Compound & Space group & Theory & Result \\
\hline
orthorhombic InAlN$_{2}$ & Pmn2$_{1}$ & PBE & cell volume 105.5 Å³; number of atoms in the cell 8 \\
tetragonal RhNi$_{4}$ & I4/mmm & PET-OMat-S (machine-learned potential) & unit cell volume 115.5 Å³; number of formula units Z 2; volume per atom 11.55 Å³ \\
KI & Pm-3m & r²SCAN & conventional cell volume 79.03 Å³; number of formula units Z 1 \\
orthorhombic Hg$_{2}$Zn$_{3}$Te$_{5}$ & Cmc2$_{1}$ & r2SCAN+rVV10 & volume of the unit cell 1221 Å³; number of formula units Z 4 \\
orthorhombic Hf$_{3}$NiC & Cmcm & r²SCAN & unit-cell volume (Z = 4) 320.4 Å³ \\
monoclinic AuGaSeS & C2 & rVV10 & volume of the conventional unit cell 411.3 Å³; number of atoms in the cell 16 \\
rock-salt HfN & Fm$\bar{3}$m & PBEsol & unit cell volume (8 atoms) 91.22 Å³ \\
tetragonal Ba$_{2}$RuRhGe$_{2}$ & P$\bar{4}$m2 & revTPSS & conventional cell volume (6 atoms) 148.6 Å³ \\
Nb3Mo2 & I4/mmm & r²SCAN & unit cell volume (10 atoms) 169.3 Å³ \\
tetragonal Ba$_{4}$SbBiO & I4mm & r²SCAN & unit cell volume 523.4 Å³; number of formula units Z 2 \\
AlNbO4 & P2/c & LDA & unit cell volume (12 atoms) 118.9 Å³ \\
orthorhombic VRuCoSi$_{3}$ & Pmm2 & r²SCAN & unit-cell volume (6 atoms) 83.87 Å³ \\
NaLiZrSe3 & C2/m & PBEsol & unit cell volume (24 atoms) 522.4 Å³; volume per atom 21.77 Å³ \\
orthorhombic W$_{2}$Pt$_{2}$AgAu & Imma & EAM (force field) & unit cell volume 392.4 Å³; number of atoms in the cell 24 \\
trigonal Mg$_{3}$Zn$_{3}$Se$_{5}$Te & P3m1 & LDA & cell volume 297.1 Å³; number of formula units Z 1 \\
hexagonal RbCuSe & P6$_{3}$/mmc & r²SCAN & cell volume V 156.5 Å³; number of atoms in the cell 6; volume per atom 26.09 Å³ \\
orthorhombic SnSiO$_{4}$ & P222$_{1}$ & HSE06 & conventional cell volume 220.9 Å³; number of atoms in the cell 12 \\
orthorhombic Sr$_{2}$ZnO$_{3}$ & Pnma & HSE06 & conventional cell volume 351.2 Å³; number of atoms in the cell 24 \\
rhombohedral InAlO$_{3}$ & R$\bar{3}$c & PBE & unit cell volume (hexagonal axes) 308.2 Å³; number of atoms in the cell 30 \\
hexagonal Ni$_{5}$Cu & P$\bar{6}$m2 & EAM (force field) & unit-cell volume 66.96 Å³; number of formula units Z 1 \\
rhombohedral BaV$_{2}$As$_{2}$O$_{11}$ & R$\bar{3}$m & PBEsol & cell volume (hexagonal axes) 674.3 Å³; number of formula units Z 3 \\
tetragonal Mg$_{2}$Hf & I4/mmm & r²SCAN & volume of the unit cell 130.4 Å³; number of atoms in the cell 6 \\
CoSnF6 & R-3 & N12 & volume of the unit cell (hexagonal axes) 333.0 Å³; number of formula units Z 3 \\
monoclinic NaH$_{2}$N & C2 & MACE-MPA-0 (machine-learned potential) & unit cell volume (Z = 2) 91.57 Å³ \\
orthorhombic Fe$_{5}$B$_{2}$ & Cmmm & r²SCAN & unit-cell volume (14 atoms) 136.2 Å³ \\
trigonal Au$_{2}$In$_{2}$Sb & P$\bar{3}$m1 & HSE06 & volume of the unit cell 120.8 Å³; number of atoms in the cell 5 \\
trigonal Cs$_{2}$NaCoF$_{6}$ & P$\bar{3}$m1 & r2SCAN+U & unit cell volume (10 atoms) 188.7 Å³ \\
Pt2CuGa & I4/mmm & r2SCAN+SOC & unit cell volume 111.3 Å³; number of formula units Z 2 \\
Ca2CdSO6 & R-3 & HSE06 & volume of the unit cell (hexagonal axes, Z = 3) 332.9 Å³ \\
Li6RhH8 & Fm-3m & PBEsol & unit cell volume 505.8 Å³; number of atoms in the cell 60 \\
orthorhombic PtAgNi$_{2}$Al$_{4}$ & Amm2 & r²SCAN & unit cell volume (16 atoms) 215.7 Å³ \\
ferroelectric LiTaO$_{3}$ & R3c & PBEsol & cell volume (hexagonal axes, Z = 6) 315.3 Å³ \\